First-principles data

Crystal & Symmetry & Theory & Result & observed \\
\hline
tetragonal YbCu2Si2 & I4/mmm, No. 139 & DFT (r2SCAN) & E above hull 0.0 meV/atom; cohesive energy of the solid 4.37 eV atom⁻¹; electronic density of states at the Fermi level N(EF) 0.52 per eV per atom; band value of the electronic specific heat coefficient 6.15 mJ/(mol K²); density ρ 7.63 g/cc; formation energy per atom including spin-orbit coupling -0.555 eV atom⁻¹ & Sommerfeld coefficient 125 mJ/(mol K²) \\
cubic Sc2InS4 & Fd-3m, No. 227 & DFT (r2SCAN) & E above hull 59 meV/atom; cohesive energy of the solid 4.89 eV atom⁻¹; electronic density of states at the Fermi level N(EF) 0.43 per eV per atom; band value of the electronic specific heat coefficient 7.00 mJ/(mol K²); density ρ 3.49 g/cc & - \\
monoclinic Eu3Os2O10 & C2/m, No. 12 & DFT (r2SCAN) & E above hull 12 meV/atom; cohesive energy of the solid 5.62 eV atom⁻¹; electronic density of states at the Fermi level N(EF) 0.76 per eV per atom; band value of the electronic specific heat coefficient 27.0 mJ/(mol K²); density ρ 8.83 g/cc; formation energy per atom including spin-orbit coupling -2.219 eV atom⁻¹ & - \\
chalcopyrite cadmium silicon arsenide (CdSiAs2) & I-42d, No. 122 & PET-OMAD-S (machine-learned potential) & average linear thermal expansion coefficient at 300 K 5.954 ppm/°C; Grüneisen coefficient at a temperature of 300 K 0.729; isobaric heat capacity at 300 K 91.48 J/(mol K); entropy at 298.15 K 135.80 J/(mol K) & standard entropy 150.8 J/(mol K) \\